At the MACE-MPA-0 (machine-learned potential) level, Zn₄NiSc [P-6m2] shows a volume of the unit cell (Z = 1) of 90.58 Å³.
At the mBEEF level, Pt₃Mg₃Ge [R-3m] shows a volume of the unit cell (hexagonal axes) of 351.1 Å³, a number of formula units Z of 3 and a volume per atom of 16.72 Å³.
At the r2SCAN+rVV10 level, NaBi2 [P-421m] shows a volume of the unit cell of 412.2 Å³ and a number of formula units Z of 4.
At the DFT-PBEsol level, VTi₃C₂Sb₂ [P3m1] shows a volume of the unit cell (8 atoms) of 113.4 Å³.
At the DFT-HSE06 level, ScGaMgSe₂STe [P1] shows a volume of the unit cell (7 atoms) of 199.3 Å³ and a volume per atom of 28.47 Å³.
According to DFT-PBEsol, MnMgF₆ [P312] has a volume of the unit cell (Z = 1) of 88.43 Å³ and a volume per atom of 11.05 Å³.
According to DFT-r2SCAN, TiVFe4Ge2 [R-3m] has a volume of the unit cell (hexagonal axes) of 290.2 Å³ and a number of formula units Z of 3.
At the DFT-PBE level, cubic SnSrO₃ shows a volume of the unit cell of 69.53 Å³, a number of formula units Z of 1 and a volume per atom of 13.91 Å³.
At the DFT-HSE06 level, Li2AgSn [Fm-3m] shows a volume of the unit cell (16 atoms) of 273.5 Å³.
At the r2SCAN+U level, FeCs₄SbO₆ [Amm2] shows a volume of the unit cell of 493.4 Å³ and a number of atoms in the cell of 24.
At the HSE12 level, Cu₃O [P-31m] shows a volume of the unit cell of 88.11 Å³ and a number of formula units Z of 2.
According to PET-OMAD-S (machine-learned potential), anatase TiO₂ [I4₁/amd] has a volume of the unit cell (Z = 4) of 135.5 Å³ and a volume per atom of 11.29 Å³.